Simulation summary

According to PBEsol+DMFT, B20 RhSi [P213] has a maximum long-time d-shell magnetic moment in the paramagnetic phase of 0.000 μ_B, a largest instantaneous d-shell moment m_inst of 1.160 μ_B and a QP mass enhancement of 1.064. According to PBEsol+DMFT, IrNiSi [P4/nmm] has a maximum long-time d-shell magnetic moment in the paramagnetic phase of 0.088 μ_B, a largest instantaneous d-shell moment m_inst of 0.985 μ_B and a QP mass enhancement of 1.149. At the PBEsol+DMFT level, LuMnRh2 [Pmmm] shows a maximum long-time d-shell magnetic moment in the paramagnetic phase of 4.000 μ_B and a largest instantaneous d-shell moment m_inst of 4.097 μ_B. According to PBEsol+DMFT, MnSnAl [P42/mmc] has a maximum long-time d-shell magnetic moment in the paramagnetic phase of 1.453 μ_B, a largest instantaneous d-shell moment m_inst of 2.335 μ_B and a QP mass enhancement of 3.403. According to PBEsol+DMFT, Mg2Ti3GaO8 [R-3m] has a maximum long-time d-shell magnetic moment in the paramagnetic phase of 0.519 μ_B, a largest instantaneous d-shell moment m_inst of 1.345 μ_B and a QP mass enhancement of 2.036.